## Ti2CoAu (#123)
MACE-MPA-0 (machine-learned potential) results
remark: doubtful: it relaxed to a cell whose proportions differ from the given one's by over 8%
unit cell volume: 60.42 Å³
number of atoms in the cell: 4

## TlAgSnFCl5 (#44)
PET-MAD-S 1.6 (machine-learned potential) results
unit cell volume: 513.4 Å³
number of formula units Z: 2

## CaMg2Au8 (#12)
DFT-r2SCAN results
unit cell volume (Z = 2): 399.7 Å³

## Ca3In (Fm-3m)
DFT-r2SCAN results
unit cell volume: 521.6 Å³
number of atoms in the cell: 16

## ilmenite-type sodium manganese trichloride
DFT-r2SCAN results
unit cell volume (hexagonal axes): 696.1 Å³
number of atoms in the cell: 30
volume per atom: 23.20 Å³

## Cd2Zn2S3Se (#25)
SCAN results
unit cell volume (8 atoms): 183.6 Å³

## Pb2O3 (P21/c)
MACE-MPA-0 (machine-learned potential) results
cell volume: 327.9 Å³
number of formula units Z: 4
volume per atom: 16.40 Å³

## normal spinel magnesium orthostannate
DFT-r2SCAN results
volume of the conventional unit cell: 628.7 Å³
number of atoms in the cell: 56

## CdAuSb (#129)
PET-OMat-S (machine-learned potential) results
cell volume V: 160.1 Å³
number of atoms in the cell: 6

## VCu5 (#65)
DFT-r2SCAN results
remark: not the ground state
cell volume V (Z = 2): 145.5 Å³

## CdSn2I6 (#12)
r²SCAN+rVV10 results
cell volume V: 706.9 Å³
number of atoms in the cell: 18
volume per atom: 39.27 Å³

## HgCdSBr (#65)
vdW-DF3-opt2 results
unit cell volume (Z = 8): 866.6 Å³
volume per atom: 27.08 Å³